When C on O's site in beta-TaON in P21/c is calculated with HSE (remark: further charges may be stable), the trap level Et − Ev (4+/2+) is 1.29 eV, the trap depth Ec − Et (4+/2+) is 1.86 eV, the trap level Et − Ev (2+/2-) is 2.17 eV and the trap depth Ec − Et (2+/2-) is 0.98 eV.
We ran HSE on the oxygen self-interstitial in beta-magnesium molybdate in C2/m and found that its trap level Et − Ev (2+/+) is 0.41 eV, its trap depth Ec − Et (2+/+) is 4.79 eV, its trap level Et − Ev (+/0) is 1.73 eV, its trap depth Ec − Et (+/0) is 3.46 eV, its trap level Et − Ev (0/2-) is 3.20 eV and its trap depth Ec − Et (0/2-) is 1.99 eV.
We ran HSE on Cu vacancy in CuHg2AlTe4 in Pmn21 and found that its trap level Et − Ev (0/-) is 0.03 eV and its trap depth Ec − Et (0/-) is 0.98 eV.
When Fe on Mg's site in MgZn2Se3 in Cc is calculated with r2SCAN with HSE06 band edges, the trap level Et − Ev (+/0) is 0.95 eV, the trap depth Ec − Et (+/0) is 1.83 eV, the trap level Et − Ev (0/-) is 2.67 eV and the trap depth Ec − Et (0/-) is 0.11 eV.
When lutetium incorporated on the hafnium sublattice in polar orthorhombic hafnium oxide in Pca2₁ is calculated with r²SCAN, the trap level Et − Ev (0/-) is 0.03 eV.
When nitrogen incorporated on the oxygen sublattice in melilite-type Ba₂ZnGe₂O₇ (2c lattice site at (0, 0.5, 0.84) in reduced coordinates) is calculated with DD-RSH-CAM, the trap level Et − Ev (3+/2+) is 1.28 eV, the trap depth Ec − Et (3+/2+) is 5.96 eV, the trap level Et − Ev (0/-) is 3.83 eV and the trap depth Ec − Et (0/-) is 3.41 eV.
When the hydrogen interstitial in TiGeO₄ in P2₁/c is calculated with HSE (remark: further charges may be stable), the trap level Et − Ev (+/0) is 3.03 eV and the trap depth Ec − Et (+/0) is 0.19 eV.
When iodine incorporated on the tellurium sublattice in RhGeTe in Pbca is calculated with DD-RSH-CAM (remark: further charges may be stable), the trap level Et − Ev (+/0) is 0.50 eV and the trap depth Ec − Et (+/0) is 0.00 eV.
We ran r2SCAN+rVV10 with HSE06 band edges on cerium incorporated on the magnesium sublattice in B4 magnesium selenide (remark: further charges may be stable) and found that its trap level Et − Ev (2+/+) is 0.26 eV, its trap depth Ec − Et (2+/+) is 3.42 eV, its trap level Et − Ev (+/0) is 3.34 eV and its trap depth Ec − Et (+/0) is 0.35 eV.
When lanthanum incorporated on the lithium sublattice in ferroelectric lithium niobate in R3c is calculated with HSE (remark: further charges may be stable), the trap level Et − Ev (3+/2+) is 0.70 eV, the trap depth Ec − Et (3+/2+) is 4.42 eV, the trap level Et − Ev (2+/+) is 4.28 eV and the trap depth Ec − Et (2+/+) is 0.84 eV.
When an oxygen monovacancy in Bi₃(TeO₆)(BO₃) in P6₃ (6c lattice site at (0.21, 0.75, 0.34) in reduced coordinates) is calculated with HSE (remark: further charges may be stable), the trap level Et − Ev (2+/0) is 1.68 eV and the trap depth Ec − Et (2+/0) is 2.35 eV.
When nitrogen incorporated on the oxygen sublattice paired with nitrogen incorporated on the oxygen sublattice in IGZO in P2/m (ordered mixed crystal) is calculated with HSE, the trap level Et − Ev (2+/+) is 2.04 eV, the trap depth Ec − Et (2+/+) is 0.95 eV, the trap level Et − Ev (+/-) is 2.15 eV, the trap depth Ec − Et (+/-) is 0.83 eV, the trap level Et − Ev (-/2-) is 2.33 eV and the trap depth Ec − Et (-/2-) is 0.66 eV.
We ran DD-RSH-CAM on Nb on Y's site in tetragonal YNbO4 in I41/a and found that its trap level Et − Ev (2+/+) is 3.86 eV, its trap depth Ec − Et (2+/+) is 2.77 eV, its trap level Et − Ev (+/0) is 4.68 eV, its trap depth Ec − Et (+/0) is 1.95 eV, its trap level Et − Ev (0/-) is 5.75 eV and its trap depth Ec − Et (0/-) is 0.88 eV.
When aluminum incorporated on the zirconium sublattice in ordered Hf₀.₅Zr₀.₅O₂ in Cmmm is calculated with r2SCAN with HSE06 band edges, the trap level Et − Ev (0/-) is 0.99 eV and the trap depth Ec − Et (0/-) is 4.30 eV.
When a selenium monovacancy in ordered MgSe₀.₂S₀.₈ in I4/mmm is calculated with r2SCAN with HSE06 band edges (remark: further charges may be stable), the trap level Et − Ev (2+/+) is 1.93 eV, the trap depth Ec − Et (2+/+) is 1.59 eV, the trap level Et − Ev (+/0) is 2.34 eV and the trap depth Ec − Et (+/0) is 1.17 eV.
When magnesium incorporated on the indium sublattice in ordered In₀.₅Ga₁.₅O₃ in P1̄ is calculated with DD-RSH-CAM (remark: further charges may be stable), the trap level Et − Ev (0/-) is 2.09 eV and the trap depth Ec − Et (0/-) is 3.13 eV.
When a cadmium monovacancy in ordered Mg₀.₂₅Cd₀.₇₅O in P4̄3m is calculated with r2SCAN with HSE06 band edges, the trap level Et − Ev (-/2-) is 1.59 eV and the trap depth Ec − Et (-/2-) is 0.24 eV.